Simulation summary

| formula | symmetry | system | method | result | experiment |
|---|---|---|---|---|---|
| rhombohedral RbIn(SeO4)2 | R-3, #148 | - | r²SCAN | average atomic basin volume of rubidium from Bader analysis 27.6 Å³; average atomic basin volume of indium from Bader analysis 11.4 Å³; average atomic basin volume of selenium from Bader analysis 8.4 Å³; average atomic basin volume of oxygen from Bader analysis 16.7 Å³ | - |
| 2H-MoTe2 | P63/mmc | +3% shear strain between [1-100] and [0001] | GW (G0W0 from PBEsol) | computed band gap Eg 0.96 eV | unstrained MoTe2 (P63/mmc): band gap 1.0 eV (single crystal, resistivity versus temperature) |